1. SrAg4Sb2 (R-3m), compare: mixture: PBEsol against the same mixture PBEsol decomposition energy ΔE<sub>decomp</sub> (compound minus competing-phase mixture) 10 meV per atom
2. potassium strontium chloride KSrCl<sub>3</sub> (R-3, No. 148): r2SCAN+rVV10 calculated density 2.35 g cm⁻³, decomposition energy (negative if stable) 56 meV per atom, crystal binding energy relative to isolated atoms 3.99 eV per atom
3. Ga<sub>2</sub>Al<sub>2</sub>AsPSb<sub>2</sub> (Pm, No. 6), neutral antisite Al on the Sb sublattice (AlSb) (site 2 of 2), 32 atoms per supercell: hybrid DFT (HSE06) (remark: doubtful) net spin magnetization integrated over the cell 0.007 μ_B
4. nickel chromium oxide NiCr<sub>2</sub>O<sub>7</sub> (C2, No. 5), element: Li: r2SCAN+U mean potential for lithium intercalation 3.42 V, Li insertion capacity 95 mAh/g
5. IrCu<sub>2</sub> intermetallic (I4/mmm, No. 139): PET-OMat-S (machine-learned potential) wavenumber of the lowest-lying optical phonon at the Brillouin zone centre (negative if imaginary) 129.4 cm⁻¹
6. LaZn5 (P6/mmm): LAK electronic DOS in a window of about ±0.2 eV centered on the Fermi energy 0.332 states/eV per atom
7. Mg5I2O12 (R-3): DFT (r2SCAN) E<sub>f</sub> -1.76 eV per atom
8. niobium sulfide NbS (P6<sub>3</sub>mc, No. 186): DFT (PBE) magnetic moment 0.00 Bohr magnetons per atom